## TiV4Mo (space group F-43m)
DFT-PBE results
unit cell volume: 349.1 Å³
number of atoms in the cell: 24